Calculations on AlLaBa3GeO8 [Pc] with DFT-r2SCAN yield a Debye mean of the sound speeds of 3.05 km/s, a highest sound speed in any direction of 5.34 km/s, a lowest sound speed in any direction of 2.48 km/s, an acoustic impedance of a polycrystal of 28.2 MRayl and a least lattice thermal conductivity at 300 K by Cahill's model of 0.83 W/(m K).

With DFT-r2SCAN, we obtain for SnMg2SiN4 [I-42m] a Debye mean of the sound speeds of 4.91 km/s, a highest sound speed in any direction of 8.85 km/s, a lowest sound speed in any direction of 2.95 km/s, an acoustic impedance of a polycrystal of 34.8 MRayl and a least lattice thermal conductivity at 300 K by Cahill's model of 1.36 W/(m K).

With DFT-r2SCAN, we obtain for RaPo [Fm-3m] a Debye mean of the sound speeds of 1.55 km/s, a highest sound speed in any direction of 2.95 km/s, a lowest sound speed in any direction of 1.15 km/s, an acoustic impedance of a polycrystal of 18.0 MRayl and a least lattice thermal conductivity at 300 K by Cahill's model of 0.22 W/(m K).